formula; space group; system; functional; remark; result
Lu₂N; I4₁/amd; -; GGA-PBEsol; -; cell volume per atom 18.0 Å3/atom
Rb₂ReBr₄F₂; C2/m; -; r²SCAN+rVV10; -; "average Bader charge of Rb 0.87 e; average Bader charge of Re 1.86 e; average Bader charge of Br -0.54 e; average Bader charge of F -0.72 e"
PtAg₅; Cmmm; -; GGA-PBEsol; -; "N(E) within ~0.2 eV of EF 0.274 states/eV per atom; polycrystalline shear modulus in the Voigt-Reuss-Hill approximation 43.39 GPa; Hill Young's modulus EH 118.0 GPa; νH 0.360; longitudinal acoustic velocity (polycrystalline average) 3.990 km/s; speed of sound (shear waves, polycrystal) 1.864 km/s"
Mg(OH)₂(0001)/Rh(111); -; -; r²SCAN+rVV10; this method missed its lab check; out-of-plane static dielectric constant of the film 4.05
Sr₅B₄TeO₁₄; P4/mnc; -; r2SCAN meta-GGA; -; VB1–VB2 splitting 0.00 eV
kesterite Ag₂ZnSnTe₄; -; -; r²SCAN + spin-orbit coupling; The undoped crystal's own electrons and holes change the coefficient by 10 μV/K or more up to 10¹⁹ per cm³ at 600 K and up to 10¹⁹ at 900 K, and the second set's often at heavier doping and lower temperature too. Those values, of which some even have their sign reversed, hang on the gap, and on giving electrons and holes the same relaxation time. r2SCAN usually makes a gap too narrow. HSE06 gives these bands a gap of 0.69 eV; "Seebeck coefficient α at 300 K without doping -336 μV/K; Seebeck coefficient α at 600 K without doping -156 μV/K; Seebeck coefficient α at 900 K without doping -72 μV/K"
MgO; Fm-3m; Li on Mg's site next to N on O's site; r2SCAN meta-GGA; -; "lowest energy found at a separation of 3.64 Å relative to the nearest-neighbor pair (charge state -2) -0.43 eV; lowest energy found at a separation of 4.7 Å relative to the nearest-neighbor pair (charge state -2) -0.47 eV"
VS₃; P2₁/m; -; r²SCAN+rVV10; -; cell volume per atom 17.8 Å3/atom
ScZnSn; Pnma; (001)-oriented surface, slab thickness = 12.3 Å; DFT-LDA; -; work function 4.13 eV
MgP₂; Cmce; conduction electrons; r²SCAN + spin-orbit coupling; -; "Seebeck coefficient (1e+18 cm⁻³ doping, 600 K) -398 μV/K; Seebeck coefficient (1e+19 cm⁻³ doping, 600 K) -214 μV/K; Seebeck coefficient (1e+20 cm⁻³ doping, 600 K) -115 μV/K"
Mn₂Pt₂O₇; Fd3̄m; -; r²SCAN+U; -; "first moment of the normalized manganese partial phonon density of states 187 cm^-1; first moment of the normalized platinum partial phonon density of states 210 cm^-1; first moment of the normalized oxygen partial phonon density of states 471 cm^-1"
Ga₂AlBP₄; P3m1; +3% biaxial strain parallel to (101̄0); WC; -; lowest zone-center optical phonon frequency (negative if imaginary) 68.71 cm^-1
TiRhZn₆; P6̄m2; -; r2SCAN meta-GGA; -; "Ti 3d orbital occupancy per atom 3.5; normalized first moment of the occupied Ti 3d projected density of states about EF -1.75 eV; Rh 4d orbital occupancy per atom 8.8; normalized first moment of the occupied Rh 4d projected density of states about EF -2.57 eV; Zn 3d orbital occupancy per atom 10; normalized first moment of the occupied Zn 3d projected density of states about EF -7.77 eV"
MgCdO₂; R3m; native Mg interstitial (Mgᵢ), under the most favorable growth conditions for the defect; r²SCAN with HSE06 band edges; further charges may be stable; "defect formation energy at the valence band maximum (q = +2) -1.61 eV; defect formation energy at the valence band maximum (q = +1) 0.32 eV; defect formation energy at the valence band maximum (q = 0) 2.44 eV"
Hg₂Be₂S₃Te; P4mm; -; PET-OMat-S (machine-learned potential); -; cell volume per atom 20.9 Å3/atom
Ag₃Te₂Cl₂; C2/m; -; r²SCAN+rVV10; -; resistivity–mean free path product along the worst axis 85.6 ×10⁻¹⁶ Ω m²